Calculated properties

MoW (P4/nmm) was studied in PET-OMat-S (machine-learned potential), where its unit cell volume equals 63.92 Å³, its number of formula units Z equals 2 and its volume per atom equals 15.98 Å³.
Within r2SCAN+rVV10, lanthanum metal (P4$_{1}$32) is found to have a volume of the unit cell (20 atoms) of 726.0 Å³.
Sn2Te (P63/mmc) was studied in PBEsol, where its unit cell volume (6 atoms) equals 176.1 Å³ and its volume per atom equals 29.35 Å³.
Within r2SCAN+rVV10, KSn$_{2}$I$_{6}$ (C2/m) is found to have a unit cell volume of 802.1 Å³, a number of atoms in the cell of 18 and a volume per atom of 44.56 Å³.
LiUFe$_{4}$P$_{4}$ (Cmmm) was studied in PBEsol, where its conventional cell volume equals 254.2 Å³, its number of formula units Z equals 2 and its volume per atom equals 12.71 Å³.
Cr$_{2}$Ga$_{2}$C (P6$_{3}$/mmc) was studied in r²SCAN, where its volume of the unit cell equals 125.4 Å³ and its number of atoms in the cell equals 10.
Within PBEsol, AlB2-type tantalum diboride is found to have a unit-cell volume (3 atoms) of 27.09 Å³ and a volume per atom of 9.030 Å³.
Within PBE+U, Fe$_{2}$Ge$_{2}$O$_{7}$ (C2/m) is found to have a cell volume of 264.2 Å³ and a number of formula units Z of 2.
Pb2WO5 (Pnma) was studied in PBEsol, where its cell volume V equals 453.2 Å³ and its number of atoms in the cell equals 32.
Within PBEsol, Zr$_{4}$MoGa$_{3}$ (I4/mcm) is found to have a cell volume of 583.2 Å³ and a number of formula units Z of 4.
Within r²SCAN, Sr$_{3}$TeO$_{4}$I$_{2}$ (Amm2) is found to have a cell volume (20 atoms) of 466.4 Å³.
TiMo$_{5}$ (Cmmm) was studied in optPBE-vdW, where its unit-cell volume (12 atoms) equals 190.6 Å³.
Within r²SCAN, MgScHf (P4/nmm) is found to have a unit cell volume (Z = 2) of 137.5 Å³ and a volume per atom of 22.92 Å³.
La$_{2}$FeCoSi$_{2}$ (P$\bar{4}$m2) was studied in PBEsol, where its cell volume (6 atoms) equals 114.7 Å³.
Ag$_{3}$Cu (P4/nmm) was studied in MACE-MPA-0 (machine-learned potential), where its volume of the unit cell equals 132.3 Å³, its number of atoms in the cell equals 8 and its volume per atom equals 16.53 Å³.
Within PBEsol, Pd$_{2}$MnAl (I4/mmm) is found to have a unit-cell volume (8 atoms) of 113.1 Å³.
Within LDA, w-aluminium nitride is found to have a cell volume of 41.03 Å³, a number of formula units Z of 2 and a volume per atom of 10.26 Å³.
Fe$_{4}$CoPt (P2/m) was studied in SevenNet-l3i5 (machine-learned potential), where its unit cell volume equals 73.96 Å³, its number of formula units Z equals 1 and its volume per atom equals 12.33 Å³.
Within MACE-MPA-0 (a learned potential that was trained on PBE), at its own relaxed structure and not DFT's, UAl3 (Pm-3m) is found to have a unit cell volume (4 atoms) of 76.80 Å³.
Within PBEsol, ScTiO3 (R-3c) is found to have a conventional cell volume (hexagonal axes, Z = 6) of 319.6 Å³.
TaNiSi$_{4}$ (R$\bar{3}$m) was studied in PBEsol, where its conventional cell volume (hexagonal axes, 18 atoms) equals 263.4 Å³ and its volume per atom equals 14.63 Å³.
Within EAM (force field), NiFe (C2/m) is found to have a cell volume V (Z = 4) of 90.89 Å³.
Within r2SCAN+rVV10, Zr$_{2}$IrPtCu$_{2}$Al$_{2}$ (P$\bar{4}$m2) is found to have a unit cell volume of 124.8 Å³ and a number of formula units Z of 1.
Within rev-vdW-DF2, AlB$_{2}$Sb$_{3}$ (Fmm2) is found to have a unit cell volume of 608.7 Å³ and a number of formula units Z of 4.
Within r²SCAN, NbGe (Fm$\bar{3}$m) is found to have a volume of the unit cell (Z = 4) of 145.3 Å³.
Within PBEsol, PbGeSi4 (P3m1) is found to have a unit cell volume of 278.2 Å³, a number of atoms in the cell of 12 and a volume per atom of 23.18 Å³.
aluminium monoxycarbide (P$\bar{4}$m2) was studied in SevenNet-l3i5 (machine-learned potential), where its conventional cell volume (Z = 1) equals 45.89 Å³.
HfZr$_{2}$Ru$_{4}$Ge$_{2}$Si$_{2}$ (Immm) was studied in HSE06, where its conventional cell volume equals 346.7 Å³ and its number of atoms in the cell equals 22.
Within MACE-MPA-0 (machine-learned potential), Ba2IrPtS6 (Fm-3m) is found to have a conventional cell volume of 896.2 Å³, a number of formula units Z of 4 and a volume per atom of 22.41 Å³.
SrTe$_{2}$ (I4/mcm) was studied in PBEsol, where its unit cell volume (Z = 4) equals 401.5 Å³.
HfZr$_{2}$TiSe$_{8}$ (P$\bar{4}$m2) was studied in PBEsol+U, where its volume of the conventional unit cell equals 271.9 Å³, its number of formula units Z equals 1 and its volume per atom equals 22.66 Å³.
LiVIr$_{2}$ (Fm$\bar{3}$m) was studied in r2SCAN+rVV10, where its cell volume equals 201.8 Å³ and its number of formula units Z equals 4.